We ran LDA on MgGe2S2Se (Immm) and found that its unit-cell volume is 229.5 Å³ and its number of formula units Z is 2.
When ordered In0.5Al0.5P (R-3m, rhombohedral) is calculated with PBEsol, the volume of the unit cell (hexagonal axes, 12 atoms) is 217.4 Å³.
When Ni2 Ru1 W1 (P4/mmm, tetragonal) is calculated with r2SCAN, the unit cell volume is 49.94 Å³, the number of formula units Z is 1 and the volume per atom is 12.49 Å³.
We ran r2SCAN on thallium metavanadate (Pbcm, orthorhombic) and found that its cell volume V is 333.2 Å³ and its number of formula units Z is 4.
When BaCaAu2P2 (P-3m1) is calculated with r2SCAN, the cell volume V (6 atoms) is 138.7 Å³.
We ran PBEsol on Fe1 Mo4 (I4/m, tetragonal) and found that its cell volume V is 146.0 Å³ and its number of formula units Z is 2.
We ran SevenNet-l3i5 (machine-learned potential) on Cd3 Mg2 S5 (R-3m, rhombohedral) and found that its unit cell volume (hexagonal axes) is 592.8 Å³, its number of formula units Z is 3 and its volume per atom is 19.76 Å³.
We ran HSE06 on La2CuTiO6 (Pca21) and found that its cell volume V (40 atoms) is 517.2 Å³ and its volume per atom is 12.93 Å³.
When Al1 Ca1 Pt2 Sn1 (P4/nmm, tetragonal) is calculated with CHGNet 0.3.0 (machine-learned potential), the volume of the unit cell (10 atoms) is 206.9 Å³.
When Ir1 Mg1 Sn1 (F-43m, cubic) is calculated with r2SCAN, the volume of the unit cell is 242.5 Å³ and the number of formula units Z is 4.
We ran PET-MAD-S 1.6 (machine-learned potential) on La1 Li1 Na1 Te4 Y1 (P2/m, monoclinic) and found that its volume of the unit cell is 251.8 Å³ and its number of formula units Z is 1.
We ran r2SCAN on Co3 Ge2 Pt1 (P4mm, tetragonal) and found that its unit cell volume (6 atoms) is 78.47 Å³ and its volume per atom is 13.08 Å³.
When Co1 Ir3 (Pm-3m, cubic) is calculated with PET-OMat-S (machine-learned potential), the unit cell volume (4 atoms) is 54.60 Å³ and the volume per atom is 13.65 Å³.
When Al2 Ca1 O6 Si1 (Cc, monoclinic) is calculated with r2SCAN, the volume of the unit cell is 421.2 Å³ and the number of atoms in the cell is 40.
When InAl3BSb5 (R3m) is calculated with PBEsol, the volume of the conventional unit cell (hexagonal axes, Z = 3) is 838.2 Å³.
When Cs1 Ga1 P1 (Immm, orthorhombic) is calculated with r2SCAN, the unit-cell volume is 397.3 Å³ and the number of atoms in the cell is 12.